First-principles data

| Compound | Symmetry | Functional | Result |
|---|---|---|---|
| CaSc5 | Cm, #8 | DFT (r2SCAN) | volume of the unit cell (Z = 2) 323.5 Å³ |
| Cs2RbMg3H9 | R-3m | DFT (PBEsol) | conventional cell volume (hexagonal axes, Z = 3) 702.0 Å³ |
| LiH3N3C3O3Cl | R3m, #160 | MACE-MPA-0 (machine-learned potential) | unit cell volume (hexagonal axes, Z = 3) 510.3 Å³ |
| LaIrGe | P-6m2, #187 | DFT (r2SCAN) | unit cell volume (3 atoms) 67.84 Å³; volume per atom 22.61 Å³ |